Simulation summary

tetragonal Be2TeSe [I-42d, No. 122]
functional: HSE06+D3
unit-cell volume: 299.0 Å³
number of atoms in the cell: 16

rhombohedral Mg3Zn4S7 [R3m, No. 160]
functional: hybrid DFT (HSE06)
cell volume V (hexagonal axes): 885.9 Å³
number of atoms in the cell: 42
volume per atom: 21.09 Å³

monoclinic LaRhWO6 [C2/m, No. 12]
functional: r2SCAN+U
conventional cell volume (36 atoms): 472.0 Å³
volume per atom: 13.11 Å³

hexagonal MgAu2Ga [P63/mmc, No. 194]
functional: PET-OMat-S (machine-learned potential)
volume of the unit cell: 149.3 Å³
number of atoms in the cell: 8
volume per atom: 18.66 Å³

monoclinic Hf4CN [P2/c, No. 13]
functional: DFT (LDA)
unit cell volume (Z = 2): 183.3 Å³

tetragonal CdSiF6 [P4/mmm, No. 123]
functional: rev-vdW-DF2
unit-cell volume: 139.2 Å³
number of formula units Z: 1

Tl3TaO4 [P63]
functional: DFT (r2SCAN)
unit cell volume: 395.5 Å³
number of atoms in the cell: 16

orthorhombic iron monoboride [Cmcm, No. 63]
functional: CHGNet 0.3.0 (machine-learned potential)
volume of the conventional unit cell: 63.76 Å³
number of formula units Z: 4
volume per atom: 7.970 Å³

monoclinic TaNbGe3As [Cm, No. 8]
functional: DFT (r2SCAN)
cell volume (12 atoms): 213.6 Å³

monoclinic Ag4GeCS6 [Cm, No. 8]
functional: DFT (PBE)
volume of the unit cell: 582.1 Å³
number of atoms in the cell: 24

trigonal NbSi2C2Sn [P3m1, No. 156]
functional: DFT (PBEsol)
unit cell volume (Z = 1): 87.92 Å³

trigonal PtCu5 [P-3m1, No. 164]
functional: SevenNet-l3i5 (machine-learned potential)
unit cell volume: 76.75 Å³
number of atoms in the cell: 6

orthorhombic tin [Cmcm, No. 63]
functional: GFN1-xTB (tight binding)
cell volume V: 892.5 Å³
number of atoms in the cell: 24
volume per atom: 37.19 Å³

triclinic C4H14MnN8O6 [P-1, No. 2]
functional: r2SCAN+rVV10
unit cell volume: 308.2 Å³
number of atoms in the cell: 33

tetragonal TiNb2Cu12 [I4/m, No. 87]
functional: DFT (r2SCAN)
volume of the conventional unit cell (Z = 2): 380.0 Å³
volume per atom: 12.67 Å³

monoclinic Sr2HfTiO6 [P21/c, No. 14]
functional: DFT (r2SCAN)
cell volume: 255.2 Å³
number of formula units Z: 2